Computed values

Within r2SCAN, Y<sub>3</sub>IrGe<sub>3</sub> (yttrium iridium germanide) (C2/m, monoclinic) is found to have an ε<sub>2</sub>^inter(0.5 eV) of 45, an ε<sub>2</sub>^inter(0.75 eV) of 37, an ε<sub>2</sub>^inter(1 eV) of 28, an ε<sub>2</sub>^inter(1.25 eV) of 21, an ε<sub>2</sub>^inter(1.5 eV) of 14 and an ε<sub>2</sub>^inter(2 eV) of 12.
Within r2SCAN, CaPdAuSn (F-43m) is found to have an ε<sub>2</sub>^inter(3 eV) of 6.3 and an ε<sub>2</sub>^inter(5 eV) of 7.3.
intermetallic Y<sub>5</sub>Sn<sub>11</sub> (Immm, orthorhombic) was studied in r2SCAN, where its ε<sub>2</sub>^inter(3 eV) equals 15 and its ε<sub>2</sub>^inter(5 eV) equals 6.9.
Mn<sub>3</sub>PtN antiperovskite was studied in r2SCAN, where its ε<sub>2</sub>^inter(3 eV) equals 15 and its ε<sub>2</sub>^inter(5 eV) equals 8.7.
Within r2SCAN+rVV10, ordered Sr<sub>2.5</sub>Ca<sub>0.5</sub>As<sub>2</sub> (Immm, orthorhombic) is found to have an ε<sub>2</sub>^inter(0.5 eV) of 0.61, an ε<sub>2</sub>^inter(0.75 eV) of 0.66, an ε<sub>2</sub>^inter(1 eV) of 0.73, an ε<sub>2</sub>^inter(1.25 eV) of 1.1, an ε<sub>2</sub>^inter(1.5 eV) of 2.0 and an ε<sub>2</sub>^inter(2 eV) of 2.7.
Within r2SCAN, HfRuGe (P-62m) is found to have an ε<sub>2</sub>^inter(0.5 eV) of 16, an ε<sub>2</sub>^inter(0.75 eV) of 26, an ε<sub>2</sub>^inter(1 eV) of 22, an ε<sub>2</sub>^inter(1.25 eV) of 17, an ε<sub>2</sub>^inter(1.5 eV) of 18 and an ε<sub>2</sub>^inter(2 eV) of 21.
Within r2SCAN, intermetallic YScGa (P-62m, hexagonal) is found to have an ε<sub>2</sub>^inter(0.5 eV) of 35, an ε<sub>2</sub>^inter(0.75 eV) of 27, an ε<sub>2</sub>^inter(1 eV) of 21, an ε<sub>2</sub>^inter(1.25 eV) of 21, an ε<sub>2</sub>^inter(1.5 eV) of 24 and an ε<sub>2</sub>^inter(2 eV) of 18.
Within r2SCAN, intermetallic BaMg<sub>2</sub>Ag (Cmcm, orthorhombic) is found to have an ε<sub>2</sub>^inter(0.5 eV) of 64, an ε<sub>2</sub>^inter(0.75 eV) of 44, an ε<sub>2</sub>^inter(1 eV) of 30, an ε<sub>2</sub>^inter(1.25 eV) of 21, an ε<sub>2</sub>^inter(1.5 eV) of 15 and an ε<sub>2</sub>^inter(2 eV) of 16.
Within r2SCAN, Fe<sub>3</sub>Al<sub>2</sub>Si<sub>4</sub> (iron aluminum silicide) (Cmcm, orthorhombic) is found to have an ε<sub>2</sub>^inter(0.5 eV) of 11, an ε<sub>2</sub>^inter(0.75 eV) of 7.3, an ε<sub>2</sub>^inter(1 eV) of 7.4, an ε<sub>2</sub>^inter(1.25 eV) of 8.0, an ε<sub>2</sub>^inter(1.5 eV) of 12 and an ε<sub>2</sub>^inter(2 eV) of 13.
Within r2SCAN, intermetallic Pt<sub>2</sub>CuZn<sub>3</sub> (P-3m1, trigonal) is found to have an ε<sub>2</sub>^inter(0.5 eV) of 153, an ε<sub>2</sub>^inter(0.75 eV) of 65, an ε<sub>2</sub>^inter(1 eV) of 29, an ε<sub>2</sub>^inter(1.25 eV) of 15, an ε<sub>2</sub>^inter(1.5 eV) of 7.5 and an ε<sub>2</sub>^inter(2 eV) of 6.3.
Within r2SCAN, Sc<sub>2</sub>RhGe<sub>2</sub> (scandium rhodium germanide) (C2/m, monoclinic) is found to have an ε<sub>2</sub>^inter(3 eV) of 13 and an ε<sub>2</sub>^inter(5 eV) of 10.
intermetallic Sc<sub>4</sub>Rh<sub>2</sub>Ir (R-3m, rhombohedral) was studied in r2SCAN, where its ε<sub>2</sub>^inter(0.5 eV) equals 48, its ε<sub>2</sub>^inter(0.75 eV) equals 40, its ε<sub>2</sub>^inter(1 eV) equals 29, its ε<sub>2</sub>^inter(1.25 eV) equals 31, its ε<sub>2</sub>^inter(1.5 eV) equals 29 and its ε<sub>2</sub>^inter(2 eV) equals 16.